First-principles data

Cl₅CsTi (space group No. 44)
functional: r2SCAN+rVV10
cell volume: 515.2 Å³
number of formula units Z: 2
volume per atom: 36.80 Å³

GeSi₃Sr₂ (space group No. 25)
functional: r2SCAN+D3(BJ)
cell volume: 141.2 Å³
number of formula units Z: 1

Ag₅KTe₃ (space group No. 136)
functional: r2SCAN+rVV10
cell volume (Z = 4): 918.7 Å³

AsCl₂Hf₄N₄ (space group No. 166)
functional: r2SCAN+rVV10
cell volume (hexagonal axes, 33 atoms): 530.6 Å³
volume per atom: 16.08 Å³

AlAuTe₂ (space group No. 122)
functional: r2SCAN meta-GGA
cell volume: 480.2 Å³
number of formula units Z: 4
volume per atom: 30.02 Å³

CoNi2Pd (space group P2/m)
functional: DFT (PBEsol)
cell volume (4 atoms): 46.50 Å³
volume per atom: 11.63 Å³

thallium gallium sulfide (TlGaS₂) (space group No. 140)
functional: mBEEF
cell volume: 431.2 Å³
number of atoms in the cell: 16

Nb₂Ta₂Ti (space group No. 12)
functional: PET-OMAD-S (machine-learned potential)
cell volume (10 atoms): 173.5 Å³

MoO₂Sn (space group No. 156)
functional: rev-vdW-DF2
cell volume (4 atoms): 54.12 Å³

AlCNa (space group No. 216)
functional: r2SCAN meta-GGA
cell volume (12 atoms): 153.4 Å³

CaZr3P4 (space group R-3m)
functional: r2SCAN meta-GGA
cell volume (hexagonal axes, 24 atoms): 475.4 Å³
volume per atom: 19.81 Å³

AsBrClPSr₄ (space group No. 10)
functional: DFT-LDA
cell volume (8 atoms): 234.0 Å³

Mo₂P₄TaW (space group No. 42)
functional: r2SCAN+SOC
cell volume: 472.1 Å³
number of atoms in the cell: 32

hcp hafnium
functional: DFT (PBEsol)
cell volume: 43.08 Å³
number of atoms in the cell: 2

BMoO₃ (space group No. 167)
functional: r2SCAN+U
cell volume (hexagonal axes): 304.8 Å³
number of atoms in the cell: 30

hcp Pd (space group P63/mmc)
functional: DFT (PBEsol)
cell volume: 29.20 Å³
number of atoms in the cell: 2

C₆NTi₇ (space group No. 12)
functional: r2SCAN meta-GGA
cell volume (Z = 2): 280.8 Å³

4H-zinc sulphide
functional: r2SCAN meta-GGA
cell volume (Z = 4): 156.6 Å³

MgS₂ (space group No. 166)
functional: DFT (PBE)
cell volume (hexagonal axes, 9 atoms): 188.8 Å³

Hf₂O₈SiSn (space group No. 6)
functional: DFT (PBEsol)
cell volume (12 atoms): 134.6 Å³

Cl₄KRb₂Tl (space group No. 10)
functional: DFT-LDA
cell volume (Z = 1): 245.1 Å³
volume per atom: 30.63 Å³

MoO₆TiV₂ (space group No. 146)
functional: PET-OMat-S (machine-learned potential)
cell volume (hexagonal axes, 30 atoms): 339.1 Å³

B₇CrEu₃ (space group No. 63)
functional: PBE+U
cell volume (Z = 4): 560.1 Å³

CoGaIrSc (space group No. 216)
functional: LAK
cell volume (Z = 4): 234.7 Å³

Hg2TeO5 (space group Pna21)
functional: r2SCAN meta-GGA
cell volume: 436.8 Å³
number of atoms in the cell: 32

BaZrGe3O9 (space group P-6c2)
functional: r2SCAN meta-GGA
cell volume (Z = 2): 438.5 Å³

magnesium boron nitride (Mg₃BN₃) (space group No. 123)
functional: r2SCAN meta-GGA
cell volume: 74.64 Å³
number of formula units Z: 1

Bi₃CsK (space group No. 69)
functional: r2SCAN meta-GGA
cell volume (Z = 8): 1847 Å³

zinc gallate spinel
functional: DFT (PBEsol)
cell volume: 580.2 Å³
number of formula units Z: 8

LuNi₂Sc (space group No. 225)
functional: r2SCAN meta-GGA
cell volume: 265.1 Å³
number of formula units Z: 4
volume per atom: 16.57 Å³

Ba₂InO₆Sb (space group No. 225)
functional: r2SCAN meta-GGA
cell volume (Z = 4): 570.0 Å³

Al₂CaSi₂ (space group No. 139)
functional: r2SCAN meta-GGA
cell volume: 189.4 Å³
number of formula units Z: 2